DFT-r2SCAN gives Al2AsRh5 in Pbam an energy above hull of 47 meV/atom, a cohesive energy of 5.39 eV/atom, a states at Fermi level of 0.68 per eV per atom, an unenhanced Sommerfeld coefficient of 12.88 mJ/(mol K²) and a density of 9.74 g/cm³.

DFT-r2SCAN predicts that GaI6O18Rb2 in R-3 has an energy above hull of 17 meV/atom, a cohesive energy of 3.02 eV/atom, a states at Fermi level of 0.30 per eV per atom, an unenhanced Sommerfeld coefficient of 19.2 mJ/(mol K²), a density of 5.01 g/cm³ and a formation energy with spin-orbit coupling of -0.670 eV/atom.

DFT-r2SCAN gives Bi3CmRu4O14 in R-3m an energy above hull of 8 meV/atom, a cohesive energy of 4.93 eV/atom, a states at Fermi level of 0.26 per eV per atom, an unenhanced Sommerfeld coefficient of 0.73 ×10⁻⁴ k_B/K per atom, a density of 9.05 g/cm³ and a net moment of 6.63 μB per formula unit.

DFT-r2SCAN predicts that IrMoSi in Pnma has an energy above hull of 0.0 meV/atom, a cohesive energy of 6.37 eV/atom, a states at Fermi level of 0.27 per eV per atom, an unenhanced Sommerfeld coefficient of 1.89 mJ/(mol K²), a density of 12.35 g/cm³ and a formation energy with spin-orbit coupling of -0.556 eV/atom.

DFT-r2SCAN predicts that Ge3ZnZr5 in P6_3/mcm has an energy above hull of 44 meV/atom, a cohesive energy of 5.38 eV/atom, a states at Fermi level of 0.64 per eV per atom, an unenhanced Sommerfeld coefficient of 13.50 mJ/(mol K²) and a density of 7.24 g/cm³.

DFT-r2SCAN predicts that Al4Ca2CuPt in Amm2 has an energy above hull of 3 meV/atom, a cohesive energy of 4.16 eV/atom, a states at Fermi level of 0.39 per eV per atom, an unenhanced Sommerfeld coefficient of 7.44 mJ/(mol K²), a density of 4.75 g/cm³ and a formation energy with spin-orbit coupling of -0.642 eV/atom.

r²SCAN+U+rVV10 gives Cl9Cu2HgRb3 in P-3m1 an energy above hull of 39 meV/atom, a states at Fermi level of 0.14 per eV per atom, an unenhanced Sommerfeld coefficient of 4.8 mJ/(mol K²), a density of 4.10 g/cm³ and a formation energy with spin-orbit coupling of -1.352 eV/atom.

DFT-r2SCAN predicts that AlB2Co5Ta2 in P4/mbm has an energy above hull of 23 meV/atom, a cohesive energy of 6.01 eV/atom, a states at Fermi level of 0.50 per eV per atom, an unenhanced Sommerfeld coefficient of 11.7 mJ/(mol K²), a density of 10.76 g/cm³ and a formation energy with spin-orbit coupling of -0.454 eV/atom.